{"formula": "TiMn6Sn6", "sg": "P6/mmm", "xc": "r2SCAN", "partial DOS of Ti 3d states at EF per eV and Ti atom": 1.29, "partial DOS of Mn 3d states at EF per eV and Mn atom": 1.20, "partial DOS of Sn 5s states at EF per eV and Sn atom": 0.043, "partial DOS of Sn 5p states at EF per eV and Sn atom": 0.27}
{"formula": "La2Pd6Sn", "sg": "P-3m1", "xc": "r2SCAN", "partial DOS of La 5d states at EF per eV and La atom": 0.64, "partial DOS of La 4f states at EF per eV and La atom": 0.092, "partial DOS of Pd 4d states at EF per eV and Pd atom": 0.37, "partial DOS of Sn 5s states at EF per eV and Sn atom": 0.041, "partial DOS of Sn 5p states at EF per eV and Sn atom": 1.37}
{"formula": "HgH2F3", "sg": "P21/m, no. 11", "xc": "r²SCAN+rVV10", "partial DOS of Hg 5d states at EF per eV and Hg atom": 0.011, "partial DOS of H 1s states at EF per eV and H atom": 0.001, "partial DOS of F 2p states at EF per eV and F atom": 0.009}
{"formula": "Sc2AuAl", "sg": "P4/mmm", "xc": "r2SCAN", "partial DOS of Sc 3d states at EF per eV and Sc atom": 0.68, "partial DOS of Au 5d states at EF per eV and Au atom": 0.11, "partial DOS of Al 3p states at EF per eV and Al atom": 0.25}
{"formula": "Mg4Ni3Sn8", "sg": "P-4m2, no. 115", "xc": "r2SCAN", "partial DOS of Ni 3d states at EF per eV and Ni atom": 0.54, "partial DOS of Sn 5s states at EF per eV and Sn atom": 0.075, "partial DOS of Sn 5p states at EF per eV and Sn atom": 0.51}
{"formula": "Sc3Zr3MnTe2", "sg": "P-62m", "xc": "r2SCAN", "partial DOS of Sc 3d states at EF per eV and Sc atom": 0.77, "partial DOS of Zr 4d states at EF per eV and Zr atom": 0.77, "partial DOS of Mn 3d states at EF per eV and Mn atom": 0.42, "partial DOS of Te 5s states at EF per eV and Te atom": 0.003, "partial DOS of Te 5p states at EF per eV and Te atom": 0.045}
{"formula": "TlCuMnTeSe2", "sg": "P21/m, no. 11", "xc": "r2SCAN", "partial DOS of Tl 6s states at EF per eV and Tl atom": 0.056, "partial DOS of Tl 6p states at EF per eV and Tl atom": 0.10, "partial DOS of Cu 3d states at EF per eV and Cu atom": 0.31, "partial DOS of Mn 3d states at EF per eV and Mn atom": 0.24, "partial DOS of Te 5s states at EF per eV and Te atom": 0.012, "partial DOS of Te 5p states at EF per eV and Te atom": 0.48}
{"formula": "C16H6CuN8", "sg": "P-1", "xc": "r²SCAN+rVV10", "partial DOS of Cu 3d states at EF per eV and Cu atom": 0.36, "partial DOS of C 2p states at EF per eV and C atom": 0.082, "partial DOS of N 2p states at EF per eV and N atom": 0.11, "partial DOS of H 1s states at EF per eV and H atom": 0.00}
{"formula": "LiAcPd2Ge2", "sg": "P-3m1, no. 164", "xc": "r2SCAN", "partial DOS of Ac 6d states at EF per eV and Ac atom": 0.59, "partial DOS of Ac 5f states at EF per eV and Ac atom": 0.11, "partial DOS of Pd 4d states at EF per eV and Pd atom": 0.25, "partial DOS of Ge 4s states at EF per eV and Ge atom": 0.034, "partial DOS of Ge 4p states at EF per eV and Ge atom": 0.45}
{"formula": "Sc4MgC2Te", "sg": "P-6m2, no. 187", "xc": "r2SCAN", "partial DOS of Sc 3d states at EF per eV and Sc atom": 0.45, "partial DOS of C 2p states at EF per eV and C atom": 0.028, "partial DOS of Te 5s states at EF per eV and Te atom": 0.003, "partial DOS of Te 5p states at EF per eV and Te atom": 0.27}
{"formula": "TaRhP", "sg": "Pnma, no. 62", "xc": "r2SCAN", "partial DOS of Ta 5d states at EF per eV and Ta atom": 0.87, "partial DOS of Rh 4d states at EF per eV and Rh atom": 0.54, "partial DOS of P 3p states at EF per eV and P atom": 0.17}
{"formula": "Ba5LaO6", "sg": "C2/m, no. 12", "xc": "r2SCAN", "partial DOS of Ba 5d states at EF per eV and Ba atom": 0.37, "partial DOS of La 5d states at EF per eV and La atom": 0.19, "partial DOS of La 4f states at EF per eV and La atom": 0.031, "partial DOS of O 2p states at EF per eV and O atom": 0.014}